DFT results

Compound & Symmetry & Theory & Remark & Electronic contribution to the thermal conductivity at room temperature (Wiedemann–Franz law) [W/m-K] & Ratio of bulk modulus to shear modulus & Longitudinal sound velocity v_L [km/s] & Shear wave velocity [km/s] & Average speed of sound [km/s] & Debye characteristic temperature [K] & Minimum phonon thermal conductivity [W/m-K] \\
\hline
Ag2Y & I4/mmm & r2SCAN & metallic, and in good metals electrons carry most of the heat & 66 & 2.58 & 3.97 & 2.01 & 2.25 & 242 & 0.58 \\